| Formula | Space group | Method | Result |
|---|---|---|---|
| Ta3Nb5 | Pmmm | DFT (LDA) | cell volume V 137.6 Å³; number of formula units Z 1 |
| theta-Al2Cu | I4/mcm | DFT (LDA) | unit-cell volume 167.8 Å³; number of formula units Z 4 |
| AgCu2IrCl8 | P-1 | r2SCAN+U | conventional cell volume (12 atoms) 272.0 Å³ |
| CsCl-type RhZn | - | DFT-PBEsol | volume of the unit cell (2 atoms) 26.34 Å³; volume per atom 13.17 Å³ |
| Sr2PtO4 | Cmmm | DFT-r2SCAN | volume of the unit cell 237.0 Å³; number of formula units Z 2 |
| MgCNi3 | Pm-3m | DFT-PBE | conventional cell volume 55.72 Å³; number of formula units Z 1; volume per atom 11.14 Å³ |
| Cr3Si | Pm-3n | DFT-PBEsol | cell volume V (8 atoms) 89.02 Å³ |
| Ti5Rh4Al | P4/mmm | DFT-r2SCAN | conventional cell volume (10 atoms) 149.8 Å³ |
| LaNi12B6 | Cmc21 | DFT-r2SCAN | volume of the unit cell (Z = 4) 772.2 Å³ |
| Sr4Bi2O | I4/mmm | vdW-DF3-opt1 | cell volume V (Z = 2) 428.3 Å³; volume per atom 30.59 Å³ |
| Al3Si2N3O4 | I-4m2 | DFT-PBEsol | volume of the unit cell 213.2 Å³; number of atoms in the cell 24; volume per atom 8.883 Å³ |
| Mg3Cd3S4Se2 | Cm | DFT-PBEsol | cell volume 469.5 Å³; number of atoms in the cell 24; volume per atom 19.56 Å³ |